KScCrCl6 (space group C2/c) by r²SCAN+U+rVV10 shifted to the HSE06 gap -> direct optical absorption onset E$_{onset}$ at 1 μm⁻¹ 3.27 eV, calculated absorption onset energy minus bandgap 0.05 eV, direct optical absorption onset E$_{onset}$ at 10 μm⁻¹ 6.23 eV, optical absorption coefficient for vertical transitions at a wavelength of 589 nm 0.00 per μm, maximum theoretical PV efficiency for a 0.5-micrometer-thick absorber (direct absorption only) 0.7 %
triclinic C$_{13}$H$_{10}$N$_{2}$O$_{8}$ (space group P$\bar{1}$, No. 2) by r²SCAN+rVV10 shifted to the HSE06 gap -> direct optical absorption onset E$_{onset}$ at 1 μm⁻¹ 3.99 eV, calculated absorption onset energy minus bandgap 0.08 eV, direct optical absorption onset E$_{onset}$ at 10 μm⁻¹ 4.24 eV, optical absorption coefficient for vertical transitions at a wavelength of 589 nm 0.00 per μm, maximum theoretical PV efficiency for a 0.5-micrometer-thick absorber (direct absorption only) 0.0 %